| Crystal | Symmetry | Theory | Wavelength of the reflectance dip [nm] | Reflectance R(λ$_{dip}$) [%] |
|---|---|---|---|---|
| tetragonal Ba1 Pd1 Si3 | #107 | r2SCAN | 560 | 44 |
| monoclinic La1 Li1 Mg11 | #12 | r2SCAN | 520 | 70 |
| AgAuZn4 | C2/m | r2SCAN | 390 | 70 |
| SrMg2Zn2Ga2 | R-3m | r2SCAN | 650 | 49 |
| tetragonal Cr1 Pt1 Rh1 | #107 | r2SCAN | 420 | 63 |
| tetragonal In1 Pt9 Ta2 | #123 | r2SCAN | 730 | 52 |
| cubic Au6 Ca1 Sr1 | #200 | r2SCAN | 540 | 39 |
| monoclinic Al1 Mo6 V2 | #12 | r2SCAN | 420 | 58 |
| hexagonal B8 Mg1 Ta3 | #191 | r2SCAN | 510 | 45 |
| monoclinic Ge1 Pt2 Y2 | #15 | r2SCAN | 410 | 37 |
| YScPd4Sn2 | R-3m | r2SCAN | 440 | 32 |
| tetragonal Ba1 In1 Pd2 Sb1 | #129 | r²SCAN+rVV10 | 440 | 37 |
| orthorhombic Al4 Ba1 Sr2 | #71 | r2SCAN | 430 | 39 |
| orthorhombic Al3 Y2 | #71 | r2SCAN | 440 | 48 |
| orthorhombic Co1 Fe2 | #65 | r2SCAN | 410 | 51 |
| cubic neodymium monosulfide (NdS) | #225 | r2SCAN | 400 | 4 |